Calculated properties

- PdSnF6 (R-3): DFT (r2SCAN) lowest q = 0 optical phonon frequency ν_opt (minus sign if imaginary) -51.96 cm^-1